DFT results

Crystal & Symmetry & Functional & Unit-cell volume (9 atoms) [Å³] \\
\hline
PbYbLi & P-6m2 & DFT-r2SCAN & 222.0 \\